Simulation summary

Calculations on orthorhombic AgCuZrS3 (Cmcm) with DFT-HSE06 yield a theoretical smallest direct band-gap energy Eg,dir of 1.40 eV and a theoretical band gap with SOC of 1.40 eV. Calculations on rhombohedral Cs4CI3 (R-3m) with DFT-HSE06 yield a theoretical smallest direct band-gap energy Eg,dir of 3.45 eV. With DFT-HSE06, we obtain for orthorhombic LiTl2AgTe2 (Ibam) a theoretical smallest direct band-gap energy Eg,dir of 1.21 eV, a theoretical band gap with SOC of 0.95 eV and a theoretical smallest direct gap including spin–orbit coupling (SOC) of 1.07 eV. With DFT-HSE06, we obtain for Suzuki-type Na6MgCl8 a theoretical smallest direct band-gap energy Eg,dir of 6.57 eV, a D_calc of 2.08 g/cm³ and an E_hull (compound itself excluded from the hull) of -7 meV atom⁻¹. Calculations on cubic Rb2SiBr6 (Fm-3m) with DFT-HSE06 yield a theoretical smallest direct band-gap energy Eg,dir of 2.51 eV and a theoretical band gap with SOC of 2.42 eV. With DFT-HSE06, we obtain for rhombohedral Na2BiPuO6 (R3) a theoretical smallest direct band-gap energy Eg,dir of 1.82 eV. With DFT-HSE06, we obtain for rhombohedral AlVAs2O6 (R3) a theoretical smallest direct band-gap energy Eg,dir of 3.17 eV. Calculations on BaHgS2 (I4/mcm) with DFT-PBEsol yield a theoretical smallest direct band-gap energy Eg,dir of 1.49 eV and a theoretical band gap with SOC of 1.19 eV.